[WC] TaWN2 [Imm2, #44]: DOS within ~0.2 eV of E_F = 0.338 states/eV per atom, average Fermi velocity = 5.598 10⁵ m/s
[DFT (PBE)] Al2GaN3 [I4/mmm, #139]: mean atomic volume = 8.9 A^3/atom
[GLLB-SC] beta-Ga2O3: theoretical minimum direct band gap = 4.557 eV [experiment: smallest direct gap = 4.9 eV (β, ARPES)]
[MACE-MPA-0 (machine-learned potential)] Ni3CuIn2 [P-6m2]: Hill-averaged shear modulus G_H = 42.89 GPa, VRH Young's modulus = 111.9 GPa, elastic constant C11 = 165.8 GPa, elastic constant C12 = 78.44 GPa, elastic constant C13 = 49.51 GPa, elastic constant C33 = 173.6 GPa